CoTi2Te4 (space group No. 12) | r2SCAN+DMFT at 600 K with no U on the anions and a fixed double counting | daylight transmittance of a metal's 10 nm film by DMFT 34 % | paramagnet's gap in DMFT's optics 0.0 eV | weight of the conductivity under 0.5 eV by DMFT, as a share of the bands' 60 % | absorption coefficient at 5000 nm by DMFT 15.9 per μm | reflectance at 5000 nm by DMFT 73 % | solar absorptance of a flat surface by DMFT 56.7 %